At the HSE06 level, BeGe<sub>4</sub>O<sub>9</sub> in Pm, monoclinic (temperature: 300) shows a HSE06 BTE lattice thermal conductivity κ<sub>L</sub> in the best-conducting direction at 300 K of 42.81 W/(m K), a mean lattice contribution to the thermal conductivity at 300 K with all elements monoisotopic (Boltzmann equation, HSE06) of 28.37 W/(m K), a fractional four-phonon scattering rate Γ<sub>4</sub>/Γ<sub>tot</sub> of heat-carrying phonons at 300 K from the HSE06 Boltzmann transport equation (BTE) of 2.4 %, a phonon mean free path at which the normalized cumulative κ<sub>L</sub> reaches 0.5 (BTE with HSE06, T = 300 K) of 86.2 nm, a κ<sub>lat</sub> (a axis, 300 K, HSE06 BTE) of 15.25 W/(m K) and a lattice thermal conductivity along the b axis at 300 K from the Boltzmann transport equation with HSE06 of 42.81 W/(m K).

At the HSE06 level, MgCd3Se4 in I-42m (temperature: 300) shows a HSE06 BTE lattice thermal conductivity κ<sub>L</sub> in the best-conducting direction at 300 K of 6.00 W/(m K), a mean lattice contribution to the thermal conductivity at 300 K with all elements monoisotopic (Boltzmann equation, HSE06) of 6.08 W/(m K), a fractional four-phonon scattering rate Γ<sub>4</sub>/Γ<sub>tot</sub> of heat-carrying phonons at 300 K from the HSE06 Boltzmann transport equation (BTE) of 17.0 %, a phonon mean free path at which the normalized cumulative κ<sub>L</sub> reaches 0.5 (BTE with HSE06, T = 300 K) of 186.6 nm, a κ<sub>lat</sub> (a axis, 300 K, HSE06 BTE) of 6.00 W/(m K) and a lattice thermal conductivity along the b axis at 300 K from the Boltzmann transport equation with HSE06 of 6.00 W/(m K).

According to HSE06, Hg4CdSe5 in I-4m2 (temperature: 300) (remark: without scattering by electrons) has a HSE06 BTE lattice thermal conductivity κ<sub>L</sub> in the best-conducting direction at 300 K of 1.30 W/(m K), a mean lattice contribution to the thermal conductivity at 300 K with all elements monoisotopic (Boltzmann equation, HSE06) of 1.24 W/(m K), a κ<sub>lat</sub> (a axis, 300 K, HSE06 BTE) of 1.30 W/(m K), a lattice thermal conductivity along the b axis at 300 K from the Boltzmann transport equation with HSE06 of 1.30 W/(m K) and a κ<sub>L</sub>,c (300 K, BTE, HSE06) of 1.10 W/(m K).

According to HSE06, ordered MgSe<sub>0.2</sub>S<sub>0.8</sub> in R-3m, rhombohedral (temperature: 300) has a HSE06 BTE lattice thermal conductivity κ<sub>L</sub> in the best-conducting direction at 300 K of 6.24 W/(m K), a mean lattice contribution to the thermal conductivity at 300 K with all elements monoisotopic (Boltzmann equation, HSE06) of 5.83 W/(m K), a fractional four-phonon scattering rate Γ<sub>4</sub>/Γ<sub>tot</sub> of heat-carrying phonons at 300 K from the HSE06 Boltzmann transport equation (BTE) of 13.9 %, a phonon mean free path at which the normalized cumulative κ<sub>L</sub> reaches 0.5 (BTE with HSE06, T = 300 K) of 10.7 nm, a κ<sub>lat</sub> (a axis, 300 K, HSE06 BTE) of 6.24 W/(m K) and a lattice thermal conductivity along the b axis at 300 K from the Boltzmann transport equation with HSE06 of 6.24 W/(m K).